Computed values

Within r2SCAN meta-GGA, Sc6Pd5Ge [P2/m, monoclinic] is found to have a width of the hyperbolic frequency range of 0.00 eV and an average interband ε₂ between 800 and 2500 nm of 29. Within r2SCAN+rVV10, the Rh2P(110) (Fm-3m)/MgGeP2(110) (I-42d) interface is found to have a minimum interfacial distance of 2.24 angstrom and an interfacial dipole of 0.37 eV. GaRh3O6 [P2/m, monoclinic] was studied in r2SCAN meta-GGA, where its Bader volume averaged over Ga sites equals 8.3 Å³, its Bader volume averaged over Rh sites equals 12.8 Å³ and its Bader volume averaged over O sites equals 10.2 Å³. Within r2SCAN+U and HSE06, O3-NaCrO2 is found to have a wavenumber ν̃ of the most intense IR line of 460 1/cm, an intensity of the strongest IR band of 1768 km/mol, a combined IR intensity of all vibrational modes of 2146 km/mol and a highest LO frequency of the IR-active modes of 688 1/cm. Within r2SCAN meta-GGA, NaIn(CO3)2 [R-3, rhombohedral] is found to have a ΔH_f of -1.74 eV per atom. Within r2SCAN meta-GGA, SrAg2Ga [Pnma, orthorhombic] is found to have a ΔH_f of -0.30 eV per atom. Within r2SCAN meta-GGA, Mn4Fe2Ga3 [C2/m, monoclinic] is found to have a largest local moment of 3.71 μ_B, a magnetisation μ_0M of 0.57 T, a magnitude of the spin polarization at the Fermi level of 14 % and an energetic preference for ferromagnetism over the lowest-lying alternative ordering of -52 meV per magnetic atom. LaZn3Ti4O12 [Im-3, cubic] was studied in r2SCAN+U, where its net magnetization equals 0.05 μ_B/atom. Within r2SCAN meta-GGA, TlIn(SeO4)2 [C2/m, monoclinic] is found to have an electron effective mass along [010] of 0.41 m0, an effective mass m_n* for electrons 13° away from [10−1] of 0.56 m0 and an effective mass m_n* for electrons 12° away from [101] of 0.71 m0. CaIrGaSn [Cmc2_1, orthorhombic] was studied in r2SCAN meta-GGA, where its rigidity modulus equals 40.1 GPa, its modulus of elasticity in tension equals 103 GPa, its Poisson's coefficient ν equals 0.28, its theoretical density equals 8.46 g/cm3, its hydrostatic bulk modulus equals 74.0 GPa and its universal anisotropy index A^U equals 1.0. Na2NiSnTe4 [I-4] was studied in DFT (PBEsol), where its ΔH_f equals -0.36 eV per atom. A (10-11) slab of Y10Ge3Sb3 [P-62m, hexagonal] (half a plane of Y termination above Ge) was studied in r2SCAN meta-GGA, where its work function equals 3.11 eV.